DFT results

crystal & space group & functional & anisotropy field μ0H_A (self-consistent r2SCAN) [T] & self-consistent r2SCAN magnetic hardness parameter & theoretical maximum BH product from self-consistent r2SCAN calculations [kJ/m³] & magnetisation μ_0M computed with the r²SCAN functional [T] \\
\hline
KNi$_2$S$_2$ & I4/mmm & r2SCAN & 9.1 & 3.57 & 25 & 0.36 \\
Fe2OsAl & P4/nmm & r2SCAN & -32.2 & 0.00 & 0 & 1.17 \\